Simulation summary

ordered Mg0.75Zn0.25O (R-3m), uniaxial strain ε = +1.6% along [1-100] by r2SCAN meta-GGA → V/N 9.5 Å^3/atom
Ca3Mn2N4 (Pnna) by r2SCAN meta-GGA → V/N 13.6 Å^3/atom